{"formula": "Ca2Rh3PtAs4", "sg": "P-4m2", "xc": "r2SCAN", "unit cell volume [Å³]": 182.1, "number of atoms in the cell": 10}
{"formula": "RuCuAl", "sg": "Fmmm", "xc": "SevenNet-0 (machine-learned potential)", "remark": "doubtful: it relaxed to a cell whose proportions differ from the given one's by over 8%", "unit cell volume [Å³]": 333.5, "number of formula units Z": 8}
{"formula": "Ca2ZnNBi", "sg": "P21/m", "xc": "HSE06", "volume of the conventional unit cell (10 atoms) [Å³]": 228.2, "volume per atom [Å³]": 22.82}
{"formula": "Ni2Ru3Ir6", "sg": "P-1", "xc": "r2SCAN", "unit cell volume (11 atoms) [Å³]": 147.8, "volume per atom [Å³]": 13.44}
{"formula": "HfRu2In", "sg": "Fm-3m", "xc": "PBEsol", "volume of the conventional unit cell [Å³]": 260.4, "number of formula units Z": 4}
{"formula": "Ti3Co3NiPtAl2", "sg": "Cm", "xc": "PBEsol", "volume of the unit cell [Å³]": 257.0, "number of atoms in the cell": 20}
{"formula": "SbOF", "sg": "P21/c", "xc": "r²SCAN+rVV10", "unit cell volume [Å³]": 182.4, "number of formula units Z": 4, "volume per atom [Å³]": 15.20}
{"formula": "K4Zn5Mo6O25", "sg": "R3", "xc": "r2SCAN", "unit cell volume (hexagonal axes, Z = 3) [Å³]": 2111}